- monoclinic Cu3MnNi4 in #13: r2SCAN E_hull 89 meV atom⁻¹, cohesive energy per atom 4.20 eV atom⁻¹, N(EF) 0.77 per eV per atom, unenhanced Sommerfeld coefficient γ 14.56 mJ/(mol K²), density ρ 8.89 g/cm^3
- tetragonal AsCaNNi (100) surface in #129, slab thickness = 5.5 Å: PBEsol+DMFT coefficient of the T-linear term in the electronic heat capacity 4.172 mJ/(mol K²)
- orthorhombic Ca4CuGa3 in #25: r2SCAN E_hull 28 meV atom⁻¹, cohesive energy per atom 3.01 eV atom⁻¹, N(EF) 0.56 per eV per atom, unenhanced Sommerfeld coefficient γ 10.64 mJ/(mol K²), density ρ 3.51 g/cm^3
- NbSe2 in P63mc: r²SCAN+rVV10 E_hull 0.0 meV atom⁻¹, cohesive energy per atom 5.07 eV atom⁻¹, N(EF) 0.34 per eV per atom, unenhanced Sommerfeld coefficient γ 2.43 mJ/(mol K²), density ρ 6.20 g/cm^3; vs lab value: NbSe2 (2H, P63/mmc): Sommerfeld coefficient 18.51 mJ/(mol K²); NbSe2 (hexagonal, high-temperature form): density 6.46 g/cm³
- CaMgIr in P-62m: r2SCAN E_hull 70 meV atom⁻¹, cohesive energy per atom 3.99 eV atom⁻¹, N(EF) 0.44 per eV per atom, unenhanced Sommerfeld coefficient γ 3.12 mJ/(mol K²), density ρ 6.90 g/cm^3, ΔEf with SOC -0.313 eV atom⁻¹
- tetragonal FePt15Zn4 in #123: r2SCAN E_hull 0.0 meV atom⁻¹, cohesive energy per atom 5.14 eV atom⁻¹, N(EF) 0.81 per eV per atom, unenhanced Sommerfeld coefficient γ 38.4 mJ/(mol K²), density ρ 18.26 g/cm^3, ΔEf with SOC -0.332 eV atom⁻¹
- 1T-vanadium diselenide (VSe2) in #164, under 1 GPa: PBEsol+DMFT coefficient of the T-linear term in the electronic heat capacity 11.520 mJ/(mol K²)
- rock-salt manganese mononitride (MnN) in #225: r2SCAN E_hull 0.0 meV atom⁻¹, cohesive energy per atom 4.60 eV atom⁻¹, N(EF) 0.30 per eV per atom, unenhanced Sommerfeld coefficient γ 1.44 mJ/(mol K²), density ρ 6.23 g/cm^3